Within OFR2, L12 Pd3Fe [Pm-3m, No. 221] is found to have a unit-cell volume of 56.26 Å³ and a number of atoms in the cell of 4.

Within PET-OMAD-S (machine-learned potential), CdSiBi2 [I-42d, No. 122] is found to have a unit cell volume (Z = 4) of 528.3 Å³ and a volume per atom of 33.02 Å³.

CuCr2O4 [I41/amd] was studied in HSE06+D3, where its cell volume (Z = 4) equals 275.5 Å³ and its volume per atom equals 9.840 Å³.

Within HISS, the Mn-Pd-Ni compound MnPd3Ni12 [P4/mmm, No. 123] is found to have a unit-cell volume (Z = 1) of 205.9 Å³.

Within r2SCAN+rVV10, CsBTeS [C2/m, No. 12] is found to have a unit cell volume (16 atoms) of 556.0 Å³ and a volume per atom of 34.75 Å³.

(NH4)2B4O7·H2O [C2, No. 5] was studied in r2SCAN+rVV10, where its volume of the conventional unit cell equals 875.5 Å³, its number of atoms in the cell equals 96 and its volume per atom equals 9.120 Å³.

the potassium lithium scandium bromide K2LiScBr6 [I4/m, No. 87] was studied in PBEsol, where its unit cell volume (Z = 2) equals 573.8 Å³.

AlInP2 [Cm] was studied in PBEsol, where its conventional cell volume equals 363.4 Å³ and its number of formula units Z equals 4.

the strontium copper germanide SrCu2Ge2 [I4/mmm, No. 139] was studied in WC, where its cell volume (Z = 2) equals 181.6 Å³.

CoMoC2O4N2H8 [P2_1/c, No. 14] was studied in r2SCAN, where its volume of the unit cell (72 atoms) equals 697.0 Å³.

rutile-type TaO2 was studied in PBEsol, where its volume of the conventional unit cell equals 69.85 Å³ and its number of formula units Z equals 2.

the potassium sodium telluride KNaTe [P4/nmm, No. 129] was studied in r2SCAN+rVV10, where its conventional cell volume (6 atoms) equals 205.2 Å³ and its volume per atom equals 34.20 Å³.